Simulation summary

Q: What does r2SCAN meta-GGA give for NbRh2Cu (space group P4/mmm) (on the lattice of ZrRh2Cu)?
A: The ρ_0λ within the basal plane is 21.61 10⁻¹⁶ Ω m² and the ρλ along the c-axis is 24.59 10⁻¹⁶ Ω m².